Calculated properties

crystal & space group & functional & CIELAB lightness L* & a* & CIELAB yellow-blue coordinate b* & C*$_{ab}$ \\
\hline
Fe3Ni & Fm-3m & r²SCAN & 83 & -5 & 5 & 7 \\